Calculated properties

r2SCAN meta-GGA run on Fe2Ir(100) slab [No. 12], 4.2 Å thick film finished: net spin moment = 2.47 μB/atom
r2SCAN+U run on Ca3V2O7 [No. 8] finished: ΔE to next VB (same spin) = 0.18 eV
r2SCAN+rVV10 run on monoclinic MnPS3(001) covered by cubic Co2MnSi(111) (remark: this method failed a lab check: work of separation) finished: interface separation energy = 1.94 J/m²
DFT (PBEsol) run on CaCd2ZnTe4 [No. 82] finished: min. optical phonon freq. at Γ (imag. as negative) = 33.80 1/cm
r2SCAN meta-GGA run on Zr3C2O [No. 12] finished: TCR at room temperature = 0.46 % per K, 77 K resistivity = 1.2 μΩ-cm, 300 K resistivity of a 8 nm line along the most conductive of the three axes = 34 μΩ-cm, current-weighted average electron MFP ⟨ℓ⟩ at room temperature = 8.5 nm, Drude relaxation time at room temperature = 11 fs, electronic part of the thermal conductivity at room temperature derived from the electrical resistivity via the W–F law = 42 W/mK
r2SCAN+rVV10 run on Au3SnBi2 [No. 63] finished: absorptive part of the interband relative permittivity at 3 eV = 13, absorptive part of the interband relative permittivity at 5 eV = 5.3
HSE06 hybrid DFT run on AgC3N2H6S [No. 2] finished: calculated direct band gap = 4.72 eV, calculated electronic band gap E_g with SOC included = 4.39 eV
HSE06 hybrid DFT run on Pt2NiCu9 [No. 164], Pd_Pt, 1/6 substitution finished: substitution energy E_sub = 0.12 eV
r2SCAN+rVV10 and r2SCAN run on beta-dialuminum tritelluride [No. 14] finished: average longitudinal optical (LO) phonon energy = 30 meV
PET-MAD-S 1.6 (machine-learned potential) run on KCaScF6 [No. 174] finished: min. optical phonon freq. at Γ (imag. as negative) = 84.94 1/cm
r2SCAN+U run on K2UWO6 [No. 139] finished: largest sphere-integrated spin magnetic moment = 0.88 μ_B
r2SCAN with HSE06 band edges run on ScIn(BO3)2 [No. 148], Sn_In finished: free-to-bound emission linewidth at room temperature (hole capture in charge state -1) = 0.76 eV
HSE06 hybrid DFT run on Ba3Hf2ZrO9 [No. 164] finished: calculated electronic band gap = 4.99 eV
r2SCAN meta-GGA run on Rb3NaZn2F8 [No. 164] finished: energy above hull (E_hull) = 61 meV atom⁻¹, cohesive energy E_c = 3.74 eV atom⁻¹, crystallographic density D_x = 3.85 g/cc
r2SCAN meta-GGA run on Mg2Au2In [P4/mbm] finished: electronic density of states N(E_F) with SO coupling = 0.27 per eV per atom
r2SCAN meta-GGA run on PdAlO2 [R-3m] finished: CIE L* = 61, CIE a* = 6, b* value = -1, colour coordinate C* (CIELAB) = 6